Computed values

Within SevenNet-l3i5 (machine-learned potential), ordered Mg0.25Cd0.25Zn0.5O (P2/m) is found to have a conventional cell volume (8 atoms) of 87.95 Å³. Within DFT (PBEsol), GeSi5 (P21/m) is found to have a conventional cell volume (12 atoms) of 246.6 Å³ and a volume per atom of 20.55 Å³. SnVS4 (R3m) was studied in rev-vdW-DF2, where its conventional cell volume (hexagonal axes, 18 atoms) equals 350.9 Å³. BaMg3La2 (P4/mmm) was studied in DFT (PBEsol), where its conventional cell volume equals 195.8 Å³, its number of formula units Z equals 1 and its volume per atom equals 32.63 Å³. Within PET-OMat-S (machine-learned potential), Mg2Y3Au3In (Amm2) is found to have a conventional cell volume of 415.6 Å³ and a number of formula units Z of 2. NiAs-type AlP (P63/mmc) was studied in DFT (PBEsol), where its conventional cell volume equals 63.58 Å³ and its number of formula units Z equals 2. La2NiPd3Ge4 (P-4m2) was studied in DFT (r2SCAN), where its conventional cell volume (10 atoms) equals 190.0 Å³. V2Fe (P-3m1) was studied in DFT (LDA), where its conventional cell volume (6 atoms) equals 68.47 Å³ and its volume per atom equals 11.41 Å³. Within EAM (force field), PtAu (Cmmm) is found to have a conventional cell volume of 65.25 Å³ and a number of atoms in the cell of 4. Within DFT (PBEsol), tetragonal ZrO2 is found to have a conventional cell volume of 66.52 Å³, a number of formula units Z of 2 and a volume per atom of 11.09 Å³. Within SevenNet-0 (machine-learned potential), Na3RbF4 (Pm-3m) is found to have a conventional cell volume of 131.3 Å³ and a number of formula units Z of 1. Within SevenNet-0 (machine-learned potential), zinc-blende GaP is found to have a conventional cell volume (8 atoms) of 167.1 Å³. Chevrel-phase MgMo3Se4 (P-1) was studied in DFT (r2SCAN), where its conventional cell volume equals 333.9 Å³ and its number of formula units Z equals 2. Within revTPSS, Li2UO4 (I4/mmm) is found to have a conventional cell volume (14 atoms) of 197.3 Å³. Within AM05, Rb2InScSe4 (I-42m) is found to have a conventional cell volume (16 atoms) of 491.7 Å³ and a volume per atom of 30.73 Å³. Within DFT (r2SCAN), SrIrIn4 (Pmma) is found to have a conventional cell volume of 290.6 Å³ and a number of formula units Z of 2. SbTe3Se2 (Pm) was studied in DFT (LDA), where its conventional cell volume (6 atoms) equals 168.4 Å³. Within DFT (PBE), PbSb2O6 (P-31m) is found to have a conventional cell volume of 138.0 Å³, a number of formula units Z of 1 and a volume per atom of 15.33 Å³. Within DFT (r2SCAN), TiTa2C2 (Immm) is found to have a conventional cell volume (10 atoms) of 127.1 Å³. PrNi2B2C (I4/mmm) was studied in DFT (r2SCAN), where its conventional cell volume equals 136.9 Å³ and its number of formula units Z equals 2. Within r²SCAN+SOC, MgZrZn (P4/nmm) is found to have a conventional cell volume of 117.3 Å³ and a number of formula units Z of 2. Within hybrid DFT (HSE06), Hf3Ta3Sn2 (R32) is found to have a conventional cell volume (hexagonal axes) of 486.0 Å³ and a number of formula units Z of 3. Within DFT (PBEsol), CoPd7Pt (Imm2) is found to have a conventional cell volume of 256.0 Å³ and a number of formula units Z of 2. Within DFT (PBEsol), CoNbGe2 (P4/nmm) is found to have a conventional cell volume (8 atoms) of 115.4 Å³ and a volume per atom of 14.43 Å³.